First-principles data

* BaAu2Bi4 [Cmmm, no. 65]: r2SCAN+rVV10 layer strain upon isolation from the bulk -2.0 %, basal spacing of the crystal 9.44 Å, closest interlayer contact distance 3.88 Å